With r²SCAN, we obtain for PKU-5 (Al4B6O15) a largest shear thickness coupling k2 of 0.8 %, a largest clamped film e31f of 0.20 C/m² and a largest harvesting figure of 0.9 GPa.
Calculations on Al₂S₆Zn₃ in R3 with r²SCAN yield a largest shear thickness coupling k2 of 0.8 %, a largest clamped film e31f of 0.19 C/m² and a largest harvesting figure of 0.52 GPa.
Calculations on BiLaO₈V₂ in I-4m2 with r²SCAN yield a largest shear thickness coupling k2 of 5.9 %, a largest clamped film e31f of 1.62 C/m² and a largest harvesting figure of 5.4 GPa.
With r2SCAN+rVV10 and r2SCAN, we obtain for ordered Ga₀.₈₇₅Al₀.₁₂₅Sb in F-43m a largest shear thickness coupling k2 of 0.7 %, a largest clamped film e31f of 0.20 C/m² and a largest harvesting figure of 0.3 GPa.
Calculations on KH₄C₂PO₆ in P2₁ with r²SCAN yield a largest shear thickness coupling k2 of 4.8 %, a largest clamped film e31f of 0.18 C/m² and a largest harvesting figure of 0.71 GPa.
With PBEsol+U, we obtain for Ba₅Ir₂O₁₀ in C222₁ a largest shear thickness coupling k2 of 0.1 %, a largest clamped film e31f of 0.11 C/m² and a largest harvesting figure of 0.05 GPa.